{"formula": "Ca3Si2P4", "sg": "P21/c", "xc": "r2SCAN", "rms displacement along one axis at 0 K (Ca) [Å]": 0.052, "rms displacement along one axis at 0 K (Si) [Å]": 0.048, "rms displacement along one axis at 0 K (P) [Å]": 0.050}
{"formula": "NiRb2O2", "sg": "I4/mmm", "xc": "r²SCAN+U", "rms displacement along one axis at 0 K (Rb) [Å]": 0.052, "rms displacement along one axis at 0 K (Ni) [Å]": 0.052, "rms displacement along one axis at 0 K (O) [Å]": 0.074}
{"formula": "cubic Co3Se4", "xc": "r2SCAN", "rms displacement along one axis at 0 K (Co) [Å]": 0.039, "rms displacement along one axis at 0 K (Se) [Å]": 0.037}
{"formula": "CuYBaTe3", "sg": "Cmcm", "xc": "r²SCAN+rVV10", "rms displacement along one axis at 0 K (Ba) [Å]": 0.043, "rms displacement along one axis at 0 K (Y) [Å]": 0.042, "rms displacement along one axis at 0 K (Cu) [Å]": 0.056, "rms displacement along one axis at 0 K (Te) [Å]": 0.040}
{"formula": "FeU2S5", "sg": "C2/c", "xc": "r2SCAN", "rms displacement along one axis at 0 K (Fe) [Å]": 0.050, "rms displacement along one axis at 0 K (U) [Å]": 0.031, "rms displacement along one axis at 0 K (S) [Å]": 0.051}
{"formula": "MnP-type PtGe", "xc": "r2SCAN", "rms displacement along one axis at 0 K (Pt) [Å]": 0.032, "rms displacement along one axis at 0 K (Ge) [Å]": 0.039}
{"formula": "BaSr2CrO5", "sg": "I4/mcm", "xc": "r²SCAN+U", "rms displacement along one axis at 0 K (Ba) [Å]": 0.038, "rms displacement along one axis at 0 K (Sr) [Å]": 0.040, "rms displacement along one axis at 0 K (Cr) [Å]": 0.038, "rms displacement along one axis at 0 K (O) [Å]": 0.067}
{"formula": "Ca5Ge3H", "sg": "I4/mcm", "xc": "r2SCAN", "rms displacement along one axis at 0 K (Ca) [Å]": 0.056, "rms displacement along one axis at 0 K (Ge) [Å]": 0.046, "rms displacement along one axis at 0 K (H) [Å]": 0.144}
{"formula": "PdY", "sg": "Cmcm", "xc": "r2SCAN", "rms displacement along one axis at 0 K (Y) [Å]": 0.041, "rms displacement along one axis at 0 K (Pd) [Å]": 0.043}
{"formula": "ZrSe2", "sg": "R-3m", "xc": "r²SCAN+rVV10", "rms displacement along one axis at 0 K (Zr) [Å]": 0.043, "rms displacement along one axis at 0 K (Se) [Å]": 0.043}
{"formula": "Sr2CoUO6", "sg": "P21/c", "xc": "r²SCAN+U", "rms displacement along one axis at 0 K (Sr) [Å]": 0.042, "rms displacement along one axis at 0 K (Co) [Å]": 0.040, "rms displacement along one axis at 0 K (U) [Å]": 0.025, "rms displacement along one axis at 0 K (O) [Å]": 0.061}
{"formula": "Ru2O5", "sg": "C2/m", "xc": "r2SCAN", "rms displacement along one axis at 0 K (Ru) [Å]": 0.031, "rms displacement along one axis at 0 K (O) [Å]": 0.055}
{"formula": "In2CoO4", "sg": "Fd-3m", "xc": "r²SCAN+U", "rms displacement along one axis at 0 K (Co) [Å]": 0.041, "rms displacement along one axis at 0 K (In) [Å]": 0.033, "rms displacement along one axis at 0 K (O) [Å]": 0.053}
{"formula": "AgPS2", "sg": "R-3", "xc": "r2SCAN", "rms displacement along one axis at 0 K (Ag) [Å]": 0.054, "rms displacement along one axis at 0 K (P) [Å]": 0.055, "rms displacement along one axis at 0 K (S) [Å]": 0.057}
{"formula": "MgSrP3O2N5", "sg": "P21/c", "xc": "r2SCAN", "rms displacement along one axis at 0 K (Sr) [Å]": 0.043, "rms displacement along one axis at 0 K (Mg) [Å]": 0.051, "rms displacement along one axis at 0 K (P) [Å]": 0.038, "rms displacement along one axis at 0 K (O) [Å]": 0.055, "rms displacement along one axis at 0 K (N) [Å]": 0.053}
{"formula": "MgSb2S4", "sg": "C2/m", "xc": "r²SCAN+rVV10", "rms displacement along one axis at 0 K (Mg) [Å]": 0.060, "rms displacement along one axis at 0 K (Sb) [Å]": 0.042, "rms displacement along one axis at 0 K (S) [Å]": 0.054}
{"formula": "PtCa2O4", "sg": "Cmmm", "xc": "r2SCAN", "rms displacement along one axis at 0 K (Ca) [Å]": 0.047, "rms displacement along one axis at 0 K (Pt) [Å]": 0.026, "rms displacement along one axis at 0 K (O) [Å]": 0.053}
{"formula": "SnGe2Si", "sg": "I-42d", "xc": "r2SCAN", "rms displacement along one axis at 0 K (Sn) [Å]": 0.038, "rms displacement along one axis at 0 K (Ge) [Å]": 0.041, "rms displacement along one axis at 0 K (Si) [Å]": 0.049}
{"formula": "CdBaS2", "sg": "Pnma", "xc": "r²SCAN+rVV10", "rms displacement along one axis at 0 K (Ba) [Å]": 0.040, "rms displacement along one axis at 0 K (Cd) [Å]": 0.051, "rms displacement along one axis at 0 K (S) [Å]": 0.056}
{"formula": "rutile VO2", "sg": "P42/mnm", "xc": "r²SCAN+U", "rms displacement along one axis at 0 K (V) [Å]": 0.040, "rms displacement along one axis at 0 K (O) [Å]": 0.054}
{"formula": "MgNiGe2O6", "sg": "C2/c", "xc": "r²SCAN+U", "rms displacement along one axis at 0 K (Mg) [Å]": 0.052, "rms displacement along one axis at 0 K (Ni) [Å]": 0.039, "rms displacement along one axis at 0 K (Ge) [Å]": 0.035, "rms displacement along one axis at 0 K (O) [Å]": 0.056}
{"formula": "SnRhS", "sg": "P21/c", "xc": "r2SCAN", "rms displacement along one axis at 0 K (Rh) [Å]": 0.032, "rms displacement along one axis at 0 K (Sn) [Å]": 0.034, "rms displacement along one axis at 0 K (S) [Å]": 0.045}
{"formula": "Nb2CrBa3O9", "sg": "P-3m1", "xc": "r²SCAN+U", "rms displacement along one axis at 0 K (Ba) [Å]": 0.034, "rms displacement along one axis at 0 K (Cr) [Å]": 0.036, "rms displacement along one axis at 0 K (Nb) [Å]": 0.030, "rms displacement along one axis at 0 K (O) [Å]": 0.056}